First-principles data

According to PBEsol+DMFT, Fe5Ga (P4/mmm) has a highest long-lived on-site d-electron moment in the paramagnetic (PM) phase of 2.151 μB and a maximum equal-time d-shell moment of 2.532 μB.
According to PBEsol+DMFT, TaMnNiRh (I-4m2) (with the lattice vectors of TaMnIrRh) has a highest long-lived on-site d-electron moment in the paramagnetic (PM) phase of 3.195 μB and a maximum equal-time d-shell moment of 3.435 μB.
At the PBEsol+DMFT level, Co3Pd2Pt3 (P3m1) shows a highest long-lived on-site d-electron moment in the paramagnetic (PM) phase of 1.617 μB, a maximum equal-time d-shell moment of 1.909 μB and a quasiparticle mass enhancement factor m*/m_b of 3.478.
According to PBEsol+DMFT, BaNiPdGa (P2/m) (SL with (m, n) = (1, 1)) has a highest long-lived on-site d-electron moment in the paramagnetic (PM) phase of 0.069 μB, a maximum equal-time d-shell moment of 0.957 μB and a quasiparticle mass enhancement factor m*/m_b of 1.183.
According to PBEsol+DMFT, Ni3Co4Al (P4/mmm) (with the lattice vectors of Ti3Co4Al) has a highest long-lived on-site d-electron moment in the paramagnetic (PM) phase of 1.451 μB, a maximum equal-time d-shell moment of 1.795 μB and a quasiparticle mass enhancement factor m*/m_b of 5.048.
According to PBEsol+DMFT, the (010) surface of HfTi2N2 (Immm) (4.1 Å film) has a highest long-lived on-site d-electron moment in the paramagnetic (PM) phase of 0.198 μB, a maximum equal-time d-shell moment of 1.516 μB and a quasiparticle mass enhancement factor m*/m_b of 1.245.
At the PBEsol+DMFT level, ScPtPdNi (Pmmm) shows a highest long-lived on-site d-electron moment in the paramagnetic (PM) phase of 0.335 μB and a maximum equal-time d-shell moment of 1.006 μB.
At the PBEsol+DMFT level, BaCoCu2 (R-3m) shows a highest long-lived on-site d-electron moment in the paramagnetic (PM) phase of 1.161 μB, a maximum equal-time d-shell moment of 1.626 μB and a quasiparticle mass enhancement factor m*/m_b of 3.435.
At the PBEsol+DMFT level, MnFeGe2 (P4/mmm) (ordered, space group P4/mmm, 33% unlike pairs) shows a highest long-lived on-site d-electron moment in the paramagnetic (PM) phase of 0.694 μB, a maximum equal-time d-shell moment of 2.029 μB and a quasiparticle mass enhancement factor m*/m_b of 1.649.
According to PBEsol+DMFT, ZrTiCrC (P-6m2) has a highest long-lived on-site d-electron moment in the paramagnetic (PM) phase of 0.504 μB, a maximum equal-time d-shell moment of 2.007 μB and a quasiparticle mass enhancement factor m*/m_b of 1.302.
According to PBEsol+DMFT, Ni2Al3 (P63/mmc) (P = 6 GPa) has a highest long-lived on-site d-electron moment in the paramagnetic (PM) phase of 0.027 μB, a maximum equal-time d-shell moment of 0.919 μB and a quasiparticle mass enhancement factor m*/m_b of 1.080.
At the PBEsol+DMFT level, WV2S5Te (Cm) (on the lattice of WMo2S5Te) shows a highest long-lived on-site d-electron moment in the paramagnetic (PM) phase of 0.536 μB, a maximum equal-time d-shell moment of 1.869 μB and a quasiparticle mass enhancement factor m*/m_b of 1.407.
According to PBEsol+DMFT, Sc4ZrFe5 (P4/mmm) (P = 4 GPa) has a highest long-lived on-site d-electron moment in the paramagnetic (PM) phase of 1.199 μB, a maximum equal-time d-shell moment of 2.028 μB and a quasiparticle mass enhancement factor m*/m_b of 1.947.
At the PBEsol+DMFT level, Ni2CuAl (I4/mmm) shows a highest long-lived on-site d-electron moment in the paramagnetic (PM) phase of 0.032 μB, a maximum equal-time d-shell moment of 0.957 μB and a quasiparticle mass enhancement factor m*/m_b of 1.223.
According to PBEsol+DMFT, Mn6O (P-31m) (-1.5% uniaxial deformation along [11-20]) has a highest long-lived on-site d-electron moment in the paramagnetic (PM) phase of 0.619 μB, a maximum equal-time d-shell moment of 2.177 μB and a quasiparticle mass enhancement factor m*/m_b of 1.836.
At the PBEsol+DMFT level, CuGa4MnSe8 (R3m) (with the lattice vectors of CuIn4MnSe8) shows a highest long-lived on-site d-electron moment in the paramagnetic (PM) phase of 4.222 μB and a maximum equal-time d-shell moment of 4.305 μB.
According to PBEsol+DMFT, FeRh2In (R-3m) (remark: not the ground state) has a highest long-lived on-site d-electron moment in the paramagnetic (PM) phase of 3.051 μB and a maximum equal-time d-shell moment of 3.163 μB.
According to PBEsol+DMFT, Co3Pt3Ni2 (Fmmm) has a highest long-lived on-site d-electron moment in the paramagnetic (PM) phase of 1.789 μB and a maximum equal-time d-shell moment of 1.978 μB.
According to PBEsol+DMFT, RhMnNi2Se8 (C2/m) (P = 1 GPa) (remark: not the ground state) has a highest long-lived on-site d-electron moment in the paramagnetic (PM) phase of 3.156 μB and a maximum equal-time d-shell moment of 3.398 μB.
According to PBEsol+DMFT, C54 TiSi2 (Fddd) (-2.4% uniaxial deformation along [100]) has a highest long-lived on-site d-electron moment in the paramagnetic (PM) phase of 0.070 μB, a maximum equal-time d-shell moment of 1.641 μB and a quasiparticle mass enhancement factor m*/m_b of 1.095.
According to PBEsol+DMFT, L10 FePt (P4/mmm) (P = 2 GPa) has a highest long-lived on-site d-electron moment in the paramagnetic (PM) phase of 2.510 μB and a maximum equal-time d-shell moment of 2.769 μB.
According to PBEsol+DMFT, TiMoTaO6 (P-31c) (-1.5% uniaxial deformation along [11-20]) has a highest long-lived on-site d-electron moment in the paramagnetic (PM) phase of 2.753 μB and a maximum equal-time d-shell moment of 2.932 μB.
According to PBEsol+DMFT, CrAg3Te4 (P-43m) (on the lattice of CrAg3Se4) has a highest long-lived on-site d-electron moment in the paramagnetic (PM) phase of 2.079 μB and a maximum equal-time d-shell moment of 2.866 μB.
According to PBEsol+DMFT, the neutral Vac_Ga defect (12-fold site) in ZrMnGa5 (P4/mmm) (28-atom simulation cell) has a highest long-lived on-site d-electron moment in the paramagnetic (PM) phase of 1.938 μB and a maximum equal-time d-shell moment of 2.582 μB.
According to PBEsol+DMFT, Mn2CrGeS6 (R3) (+1.5% uniaxial deformation along [0001]) has a highest long-lived on-site d-electron moment in the paramagnetic (PM) phase of 2.905 μB and a maximum equal-time d-shell moment of 3.191 μB.
At the PBEsol+DMFT level, Hf2TaVC4 (I4/mmm) shows a highest long-lived on-site d-electron moment in the paramagnetic (PM) phase of 0.367 μB, a maximum equal-time d-shell moment of 1.814 μB and a quasiparticle mass enhancement factor m*/m_b of 1.232.
At the PBEsol+DMFT level, Hf3TiN (Pm-3m) shows a highest long-lived on-site d-electron moment in the paramagnetic (PM) phase of 0.402 μB, a maximum equal-time d-shell moment of 1.664 μB and a quasiparticle mass enhancement factor m*/m_b of 1.202.
At the PBEsol+DMFT level, SrCuMnGe2 (I-4m2) shows a highest long-lived on-site d-electron moment in the paramagnetic (PM) phase of 3.148 μB and a maximum equal-time d-shell moment of 3.373 μB.
According to PBEsol+DMFT, Co2OS (Pmmn) has a highest long-lived on-site d-electron moment in the paramagnetic (PM) phase of 0.636 μB, a maximum equal-time d-shell moment of 1.559 μB and a quasiparticle mass enhancement factor m*/m_b of 2.274.
According to PBEsol+DMFT, Co3Ni (P-6m2) (under biaxial strain of +1% in the (0001) plane, other dimensions fixed) has a highest long-lived on-site d-electron moment in the paramagnetic (PM) phase of 0.809 μB, a maximum equal-time d-shell moment of 1.628 μB and a quasiparticle mass enhancement factor m*/m_b of 2.187.
At the PBEsol+DMFT level, VCoGe (P63/mmc) shows a highest long-lived on-site d-electron moment in the paramagnetic (PM) phase of 0.492 μB, a maximum equal-time d-shell moment of 1.940 μB and a quasiparticle mass enhancement factor m*/m_b of 1.494.
At the PBEsol+DMFT level, Ba3ZrCr2O9 (P-3m1) shows a highest long-lived on-site d-electron moment in the paramagnetic (PM) phase of 1.917 μB and a maximum equal-time d-shell moment of 2.368 μB.